Pd2NiSi4 [C2/m], +1.6% uniaxial strain along [100], other dimensions held
functional: PBEsol+DMFT
Sommerfeld constant: 5.607 mJ/(mol K²)